ZnNa2S2 (Ibam) was studied in Boltzmann equation in r2SCAN, where its fraction of the phonon thermal conductivity carried by interband tunneling at 300 K (r2SCAN BTE) equals 19.08 %, its max-to-min anisotropy ratio of the phonon thermal conductivity at 300 K from r²SCAN BTE calculations equals 1.47, its minimum over directions of the lattice thermal conductivity κl at 300 K from r2SCAN Boltzmann transport equals 1.19 W/mK, its average phonon linewidth-to-frequency ratio at 300 K from the Boltzmann transport equation with r2SCAN equals 6.54 %, its BTE-calculated mean phonon thermal conductivity κph at 300 K using the r²SCAN functional equals 1.39 W/mK and its isotropically averaged lattice contribution to the thermal conductivity for a crystallite size of 20 nm at 300 K (DFT, r2SCAN) equals 0.899 W/mK.
Within Boltzmann equation in r2SCAN+rVV10, MnNa2S2 (Ibam) is found to have a fraction of the phonon thermal conductivity carried by interband tunneling at 300 K (r2SCAN BTE) of 11.30 % and an average phonon linewidth-to-frequency ratio at 300 K from the Boltzmann transport equation with r2SCAN of 3.90 %.
WLa2O6 (Pmn21) was studied in Boltzmann equation in r2SCAN, where its fraction of the phonon thermal conductivity carried by interband tunneling at 300 K (r2SCAN BTE) equals 34.56 % and its mean fractional phonon linewidth ⟨Γ/ω⟩ at T = 300 K from r²SCAN equals 3.7 %.
Within Boltzmann equation in r2SCAN, BaCa2MgSi2O8 (P-3) is found to have a fraction of the phonon thermal conductivity carried by interband tunneling at 300 K (r2SCAN BTE) of 12.57 %, a max-to-min anisotropy ratio of the phonon thermal conductivity at 300 K from r²SCAN BTE calculations of 1.19, a minimum over directions of the lattice thermal conductivity κl at 300 K from r2SCAN Boltzmann transport of 3.20 W/mK, an average phonon linewidth-to-frequency ratio at 300 K from the Boltzmann transport equation with r2SCAN of 2.16 %, a BTE-calculated mean phonon thermal conductivity κph at 300 K using the r²SCAN functional of 3.40 W/mK and an isotropically averaged lattice contribution to the thermal conductivity for a crystallite size of 20 nm at 300 K (DFT, r2SCAN) of 2.06 W/mK.
Within Boltzmann equation in r2SCAN, InBiTe (Pnma) is found to have a fraction of the phonon thermal conductivity carried by interband tunneling at 300 K (r2SCAN BTE) of 1.82 %, a max-to-min anisotropy ratio of the phonon thermal conductivity at 300 K from r²SCAN BTE calculations of 4.71, a minimum over directions of the lattice thermal conductivity κl at 300 K from r2SCAN Boltzmann transport of 0.93 W/mK, an average phonon linewidth-to-frequency ratio at 300 K from the Boltzmann transport equation with r2SCAN of 1.00 % and an average lattice thermal conductivity at 300 K (r2SCAN) of 2.3 W/mK.
ZnSr2O3 (C2/c) was studied in Boltzmann equation in r2SCAN, where its fraction of the phonon thermal conductivity carried by interband tunneling at 300 K (r2SCAN BTE) equals 26.15 %, its κph anisotropy (most conductive over least conductive direction) at T = 300 K in r2SCAN equals 1.38, its lowest directional κL at 300 K (r2SCAN) equals 1.59 W/mK, its mean fractional phonon linewidth ⟨Γ/ω⟩ at T = 300 K from r²SCAN equals 4.3 % and its BTE-calculated mean phonon thermal conductivity κph at 300 K using the r²SCAN functional equals 1.97 W/mK.
SnBe2GeAs4 (I-4) was studied in Boltzmann equation in r2SCAN, where its fraction of the phonon thermal conductivity carried by interband tunneling at 300 K (r2SCAN BTE) equals 0.21 %, its max-to-min anisotropy ratio of the phonon thermal conductivity at 300 K from r²SCAN BTE calculations equals 1.19, its minimum over directions of the lattice thermal conductivity κl at 300 K from r2SCAN Boltzmann transport equals 26.80 W/mK, its average phonon linewidth-to-frequency ratio at 300 K from the Boltzmann transport equation with r2SCAN equals 0.31 % and its BTE-calculated mean phonon thermal conductivity κph at 300 K using the r²SCAN functional equals 30.24 W/mK.
Within Boltzmann equation in r2SCAN, Ga6Ca5O14 (Cmc21) is found to have a fraction of the phonon thermal conductivity carried by interband tunneling at 300 K (r2SCAN BTE) of 33.14 % and an average phonon linewidth-to-frequency ratio at 300 K from the Boltzmann transport equation with r2SCAN of 3.02 %.
Within Boltzmann equation in r2SCAN, B1 magnesium oxide is found to have a fraction of the phonon thermal conductivity carried by interband tunneling at 300 K (r2SCAN BTE) of 0.40 %, a max-to-min anisotropy ratio of the phonon thermal conductivity at 300 K from r²SCAN BTE calculations of 1.00, a minimum over directions of the lattice thermal conductivity κl at 300 K from r2SCAN Boltzmann transport of 58.15 W/mK, an average phonon linewidth-to-frequency ratio at 300 K from the Boltzmann transport equation with r2SCAN of 0.72 %, a BTE-calculated mean phonon thermal conductivity κph at 300 K using the r²SCAN functional of 58.15 W/mK and an isotropically averaged lattice contribution to the thermal conductivity for a crystallite size of 20 nm at 300 K (DFT, r2SCAN) of 20.04 W/mK. As measured, it has a thermal conductivity of 38 W/(m K) (polycrystal, 311 K, spectroscopically pure).
SnSc2Te4 (C2/m) was studied in Boltzmann equation in r2SCAN, where its fraction of the phonon thermal conductivity carried by interband tunneling at 300 K (r2SCAN BTE) equals 11.43 %, its max-to-min anisotropy ratio of the phonon thermal conductivity at 300 K from r²SCAN BTE calculations equals 1.65, its minimum over directions of the lattice thermal conductivity κl at 300 K from r2SCAN Boltzmann transport equals 0.85 W/mK, its average phonon linewidth-to-frequency ratio at 300 K from the Boltzmann transport equation with r2SCAN equals 3.69 % and its average lattice thermal conductivity at 300 K (r2SCAN) equals 1.09 W/mK.